{"compound": "SSeZn2", "space_group": "P-4m2", "method": "GGA-PBE", "unit cell volume [Å³]": 87.38, "number of formula units Z": 1}
{"compound": "BiInTe", "space_group": "P-3m1", "method": "r2SCAN+rVV10", "volume of the unit cell [Å³]": 218.7, "number of atoms in the cell": 6}
{"compound": "Cl3HgTl", "space_group": "Pnma", "method": "r2SCANh", "volume of the unit cell (Z = 4) [Å³]": 572.6, "volume per atom [Å³]": 28.63}
{"compound": "Heusler AlCo2Nb", "space_group": "Fm-3m", "method": "HSE06", "unit-cell volume [Å³]": 211.0, "number of formula units Z": 4}
{"compound": "Ag2Pd2Sn3", "space_group": "Amm2", "method": "GGA-PBEsol", "volume of the unit cell [Å³]": 280.8, "number of formula units Z": 2}
{"compound": "F8Y2Zn", "space_group": "C2/m", "method": "LDA", "conventional cell volume (Z = 2) [Å³]": 273.6}
{"compound": "CsO3", "space_group": "P21/c", "method": "GGA-PBEsol", "unit cell volume [Å³]": 319.8, "number of formula units Z": 4}
{"compound": "CdZnS2", "space_group": "R3m", "method": "GGA-PBE", "unit cell volume (hexagonal axes, 12 atoms) [Å³]": 277.1}
{"compound": "SrAg3", "space_group": "P63/mmc", "method": "SOGGA", "unit cell volume [Å³]": 187.6, "number of formula units Z": 2}
{"compound": "LiHfPdGa", "space_group": "F-43m", "method": "LDA", "unit cell volume [Å³]": 235.0, "number of atoms in the cell": 16, "volume per atom [Å³]": 14.68}
{"compound": "NiAs-type AlP", "method": "OFR2", "unit cell volume (4 atoms) [Å³]": 63.93}
{"compound": "As2Ca3P", "space_group": "P-62m", "method": "TM", "unit cell volume (Z = 2) [Å³]": 301.4, "volume per atom [Å³]": 25.11}